Y2RhGa6 [No. 164] by DFT (r2SCAN) → E_hull 102 meV/atom, cohesive energy 4.06 eV atom⁻¹, Fermi-level density of states 0.62 per eV per atom, unenhanced Sommerfeld coefficient γ 13.14 mJ/(mol K²), ρ 7.07 g/cm³
Pd8Sb2Te [C2/m] by DFT (r2SCAN) → E_hull 39 meV/atom, cohesive energy 4.02 eV atom⁻¹, Fermi-level density of states 0.38 per eV per atom, unenhanced Sommerfeld coefficient γ 9.8 mJ/(mol K²), ρ 10.78 g/cm³, energy of formation including the spin-orbit interaction -0.355 eV atom⁻¹
ScTiAu2 [No. 123] by PBEsol+DMFT → electronic specific heat coefficient Cel/T 23.528 mJ/(mol K²)
Sn7C [No. 215] by PET-OMAD-S (machine-learned potential) → Cp at 300 K 187.44 J/(mol K), S at 298.15 K 320.72 J/(mol K)
Ta3TiC4 [No. 139] by PBEsol+DMFT → electronic specific heat coefficient Cel/T 5.768 mJ/(mol K²)
BaRhIrZn [No. 160] by DFT (r2SCAN) → E_hull 86 meV/atom, cohesive energy 4.33 eV atom⁻¹, Fermi-level density of states 0.75 per eV per atom, unenhanced Sommerfeld coefficient γ 7.12 mJ/(mol K²), ρ 8.85 g/cm³, energy of formation including the spin-orbit interaction -0.311 eV atom⁻¹
TlEuMo2O8 [No. 126] by DFT (r2SCAN) → lattice vibrational entropy at 50 K 47 J/(mol K), lattice vibrational entropy at 100 K 114 J/(mol K), lattice vibrational entropy at 200 K 228 J/(mol K), lattice vibrational entropy at 298 K 313 J/(mol K), lattice vibrational entropy at 600 K 492 J/(mol K), lattice vibrational entropy at 1000 K 637 J/(mol K)
(11-20) CaYRh4Sn2 surface [No. 187], 4.4 Å slab by PBEsol+DMFT → electronic specific heat coefficient Cel/T 16.416 mJ/(mol K²)
Co3PtCu [No. 160], under 2.5 GPa pressure by PBEsol+DMFT → electronic specific heat coefficient Cel/T 96.20 mJ/(mol K²)
Zn3Al2Se6 [No. 146] by DFT (r2SCAN) → lattice vibrational entropy at 50 K 48 J/(mol K), lattice vibrational entropy at 100 K 135 J/(mol K), lattice vibrational entropy at 200 K 276 J/(mol K), lattice vibrational entropy at 298 K 374 J/(mol K), lattice vibrational entropy at 600 K 558 J/(mol K), lattice vibrational entropy at 1000 K 696 J/(mol K)
AgPdTe [No. 216] by DFT (r2SCAN) → E_hull 69 meV/atom, cohesive energy 3.27 eV atom⁻¹, Fermi-level density of states 0.47 per eV per atom, unenhanced Sommerfeld coefficient γ 3.33 mJ/(mol K²), ρ 8.79 g/cm³, energy of formation including the spin-orbit interaction -0.178 eV atom⁻¹
Ti3C2Ge [No. 194], -1.6% (0001) biaxial strain by PBEsol+DMFT → electronic specific heat coefficient Cel/T 6.318 mJ/(mol K²) [observed: unstrained Ti3C2Ge (MAX phase, P63/mmc): Sommerfeld coefficient = 6.42 mJ/(mol K²) (low-temperature heat capacity)]
56ZnO–34SnO2–10WO3 glass (mol%) by r²SCAN+rVV10 (remark: a learned potential made the glass) → S_vib at T = 300 K 2.62 k_B per atom, ZPE 64.5 meV/atom
Y6SbP2S3 [No. 12] by DFT (r2SCAN) → E_hull 46 meV/atom, cohesive energy 5.57 eV atom⁻¹, Fermi-level density of states 0.30 per eV per atom, unenhanced Sommerfeld coefficient γ 8.6 mJ/(mol K²), ρ 4.84 g/cm³, energy of formation including the spin-orbit interaction -1.999 eV atom⁻¹
V2Ir3Pt3 [P-6m2] by DFT (r2SCAN) → E_hull 73 meV/atom, cohesive energy 6.44 eV atom⁻¹, Fermi-level density of states 0.69 per eV per atom, unenhanced Sommerfeld coefficient γ 13.04 mJ/(mol K²), ρ 18.48 g/cm³, energy of formation including the spin-orbit interaction -0.459 eV atom⁻¹
CoAl6Ge2 [No. 174] by PBEsol+DMFT → electronic specific heat coefficient Cel/T 6.183 mJ/(mol K²)